* Ga$_{3}$PAs$_{2}$ (space group I$\bar{4}$m2, #119): PET-OMat-S (machine-learned potential) unit cell volume 273.6 Å³, number of formula units Z 2
* CdF$_{2}$ (space group P4$_{2}$/mnm, #136): MACE-MPA-0 (machine-learned potential) cell volume V (Z = 2) 97.56 Å³
* YCd (space group Pm$\bar{3}$m, #221): PBEsol unit cell volume (2 atoms) 50.19 Å³, volume per atom 25.09 Å³
* Li2SiO3 (space group Cmc21): SevenNet-l3i5 (machine-learned potential) cell volume 245.2 Å³, number of atoms in the cell 24, volume per atom 10.22 Å³
* Y$_{2}$NiPd (space group P2$_{1}$/m, #11): r²SCAN volume of the conventional unit cell (Z = 2) 169.3 Å³, volume per atom 21.16 Å³
* LiRbKAs (space group F$\bar{4}$3m, #216): HSE06 unit-cell volume (16 atoms) 521.7 Å³
* ZnInGeN$_{3}$ (space group Cc, #9): r²SCAN volume of the unit cell (24 atoms) 304.5 Å³
* SrTiN2 (space group P4/nmm): r²SCAN cell volume 115.9 Å³, number of atoms in the cell 8
* YWO$_{4}$Br (space group P$\bar{1}$, #2): r2SCAN+rVV10 cell volume 490.8 Å³, number of formula units Z 4, volume per atom 17.53 Å³
* Ta$_{2}$O$_{5}$ (space group Pbam, #55): SevenNet-0 (machine-learned potential) cell volume (14 atoms) 251.6 Å³
* orthorhombic MnFeP (space group Pnma): r²SCAN cell volume (Z = 4) 139.0 Å³
* MgTe (space group F-43m): WC conventional cell volume (Z = 4) 271.9 Å³
* MgZn$_{2}$S$_{3}$ (space group Cm, #8): CHGNet 0.3.0 (machine-learned potential) unit-cell volume 508.2 Å³, number of formula units Z 4, volume per atom 21.17 Å³
* Cs3ErO3 (space group #12): r2SCAN+rVV10 volume of the unit cell 724.9 Å³, number of atoms in the cell 28, volume per atom 25.89 Å³
* Mg2CdHf3N6 (space group P31m): PBEsol cell volume (12 atoms) 152.4 Å³
* RuPdAs (space group F$\bar{4}$3m, #216): MS-B86bl unit cell volume (12 atoms) 188.1 Å³, volume per atom 15.68 Å³
* Ba$_{2}$MgCd$_{3}$Sb$_{4}$ (space group C222, #21): PBEsol unit cell volume 591.3 Å³, number of atoms in the cell 20
* BaGa$_{2}$GeTe$_{5}$ (space group P$\bar{1}$, #2): r2SCAN+rVV10 volume of the unit cell (72 atoms) 2410 Å³
* Ga$_{5}$Al$_{2}$As$_{3}$Sb$_{4}$ (space group R3m, #160): r²SCAN volume of the unit cell (hexagonal axes) 1105 Å³, number of atoms in the cell 42
* Mg$_{2}$RhTaO$_{6}$ (space group R3, #146): r²SCAN cell volume V (hexagonal axes) 321.9 Å³, number of atoms in the cell 30
* Hg$_{2}$Zn$_{2}$SSe$_{3}$ (space group R3m, #160): HISS+SOC conventional cell volume (hexagonal axes, 24 atoms) 593.4 Å³, volume per atom 24.72 Å³
* FeNbSe$_{4}$ (space group Cm, #8): PBE+D3(BJ) unit cell volume (12 atoms) 235.4 Å³, volume per atom 19.62 Å³
* NaGa$_{3}$Al (space group P6/mmm, #191): PBE volume of the conventional unit cell 202.9 Å³, number of atoms in the cell 10
* CoNiRu (space group Imm2, #44): PET-OMat-S (machine-learned potential) volume of the conventional unit cell 69.68 Å³, number of formula units Z 2
* Si$_{7}$C (space group Pm, #6): MACE-MPA-0 (machine-learned potential) unit-cell volume (Z = 1) 141.5 Å³, volume per atom 17.69 Å³
* Ba$_{2}$SnPbO$_{6}$ (space group P4/mmm, #123): WC unit cell volume (10 atoms) 152.8 Å³
* TiO (space group P-62m): LDA cell volume V 58.99 Å³, number of formula units Z 3, volume per atom 9.832 Å³
* cubic SrF2 (space group Fm-3m): PBE unit cell volume 201.5 Å³, number of formula units Z 4
* RuCuIn (space group P4/nmm, #129): r²SCAN volume of the conventional unit cell 90.44 Å³, number of atoms in the cell 6, volume per atom 15.07 Å³
* CuGeO$_{3}$ (space group P2$_{1}$/c, #14): r2SCAN+D3(BJ) cell volume V (Z = 4) 202.3 Å³, volume per atom 10.12 Å³
* TlBiO$_{2}$ (space group P2, #3): HSE06 conventional cell volume (32 atoms) 680.6 Å³
* InGaPAs (space group Pm, #6): r²SCAN unit cell volume 290.0 Å³, number of atoms in the cell 12